DFT results

DFT (PBE) predicts that Ge3Si5 [P3m1] has a volume of the unit cell of 172.0 Å³ and a number of atoms in the cell of 8.
Vashishta (force field) gives high quartz (O2Si) a volume of the unit cell of 119.9 Å³, a number of formula units Z of 3 and a volume per atom of 13.32 Å³.
r2SCAN meta-GGA gives Nd2MgSiO6 [P21/c] a cell volume V (Z = 2) of 215.2 Å³.
DFT (PBEsol) predicts that LiMnSeTe [Cm, monoclinic] has a unit cell volume of 192.5 Å³, a number of formula units Z of 2 and a volume per atom of 24.07 Å³.
r2SCAN-L predicts that Al2GaTi [I4/mmm, tetragonal] has a unit cell volume of 124.1 Å³ and a number of formula units Z of 2.
DFT (PBEsol) gives ordered In0.5Ga0.5P0.75Sb0.25 [Amm2, orthorhombic] a volume of the conventional unit cell of 395.5 Å³ and a number of atoms in the cell of 16.
r2SCAN meta-GGA predicts that Cd6BeS3Te4 [R3m] has a cell volume (hexagonal axes, 42 atoms) of 1220 Å³.
r2SCAN+rVV10 predicts that O18TeTl6W2 [P321, trigonal] has a unit-cell volume of 356.9 Å³ and a number of formula units Z of 1.
Stillinger-Weber (force field) gives Cd2HgS3 [Cmc21] a volume of the unit cell of 598.4 Å³ and a number of formula units Z of 4.
r2SCAN meta-GGA predicts that BaCaSr2 [P4/mmm, tetragonal] has a cell volume of 219.3 Å³ and a number of formula units Z of 1.
r2SCAN+rVV10 gives Cl6CrLa [Fm-3m, cubic] a unit cell volume (32 atoms) of 1060 Å³ and a volume per atom of 33.13 Å³.
HSE06 hybrid DFT predicts that Ag3CeBi2 [P-3m1] has a conventional cell volume of 149.9 Å³ and a number of atoms in the cell of 6.